DFT results

| compound | symmetry | system | method | result | lab value |
|---|---|---|---|---|---|
| ScCuZn | Amm2 | - | r2SCAN | volumetric mass density 6.19 g/cm³; atomization energy per atom 3.46 eV atom⁻¹; D(E_F) 0.61 per eV per atom | - |
| In | I4/mmm | at 1.5 GPa | PBEsol | volumetric mass density 7.688 g/cm³; volumetric strain -3.112 % | In (I4/mmm) at ambient pressure: density = 7.279 g/cm³ (initial density of shock-test sample) |
| Y3Pt5Al6 | Immm | - | r2SCAN | volumetric mass density 9.40 g/cm³; decomposition energy ΔE_d (compound minus competing phases) -13 meV per atom; atomization energy per atom 5.65 eV atom⁻¹; D(E_F) 0.42 per eV per atom | - |
| Tl7Fe2O2Cl8 | P4/mmm | - | r2SCAN | volumetric mass density 6.39 g/cm³; decomposition energy ΔE_d (compound minus competing phases) 68 meV per atom; atomization energy per atom 3.30 eV atom⁻¹ | - |
| Be2SbF7 | C2/m | - | r2SCAN | volumetric mass density 3.06 g/cm³; decomposition energy ΔE_d (compound minus competing phases) 67 meV per atom; atomization energy per atom 4.66 eV atom⁻¹ | - |
| RbVI3 | P63/mmc | - | r²SCAN+rVV10 | volumetric mass density 4.65 g/cm³; decomposition energy ΔE_d (compound minus competing phases) 1 meV per atom; atomization energy per atom 3.22 eV atom⁻¹ | - |
| Hf2BeZnB | Amm2 | - | r2SCAN | volumetric mass density 10.61 g/cm³; decomposition energy ΔE_d (compound minus competing phases) 8 meV per atom; atomization energy per atom 5.34 eV atom⁻¹; D(E_F) 0.32 per eV per atom | - |
| ScCoGa5 | P4/mmm | - | r2SCAN | volumetric mass density 6.81 g/cm³; atomization energy per atom 3.71 eV atom⁻¹; D(E_F) 0.289 per eV per atom | - |
| (H3O)2Sr(SO4)2 | R-3 | - | r²SCAN+rVV10 | volumetric mass density 2.90 g/cm³; decomposition energy ΔE_d (compound minus competing phases) 4 meV per atom; atomization energy per atom 4.25 eV atom⁻¹ | - |
| Hf3CoRh2As3 | P3m1 | - | r2SCAN | volumetric mass density 10.73 g/cm³; atomization energy per atom 5.78 eV atom⁻¹ | - |
| ThSeS | Pnma | - | r2SCAN | volumetric mass density 7.94 g/cm³; decomposition energy ΔE_d (compound minus competing phases) -65 meV per atom; atomization energy per atom 6.03 eV atom⁻¹ | - |
| scandium carbodiimide | C2/m | - | r²SCAN+rVV10 | volumetric mass density 2.38 g/cm³; decomposition energy ΔE_d (compound minus competing phases) 7 meV per atom; atomization energy per atom 6.37 eV atom⁻¹ | - |